Sn7Pb (space group P-43m) / DFT-r2SCAN / unit cell volume 289.4 Å³ / number of atoms in the cell 8
ZnPt7Si (space group Amm2, #38) / DFT-r2SCAN / unit cell volume (18 atoms) 272.9 Å³ / volume per atom 15.16 Å³
Tl4C2TeSe (space group R3m, #160) / PBE+D3(BJ) / unit cell volume (hexagonal axes) 1245 Å³ / number of formula units Z 6
RuVP (space group F-43m, #216) / DFT-r2SCAN / unit cell volume 176.7 Å³ / number of formula units Z 4
YSbO2S (space group P2/c, #13) / DFT-PBE / unit cell volume 403.8 Å³ / number of atoms in the cell 20 / volume per atom 20.19 Å³
LuPo (space group Fm-3m, #225) / r2SCAN+rVV10 / unit cell volume 235.0 Å³ / number of atoms in the cell 8
Pb5Se2I6 (space group C2/m, #12) / r2SCAN+rVV10 / unit cell volume (26 atoms) 962.4 Å³
AuLiP2 (space group Cm, #8) / MACE-MPA-0 (machine-learned potential) / unit cell volume (Z = 2) 159.3 Å³ / volume per atom 19.91 Å³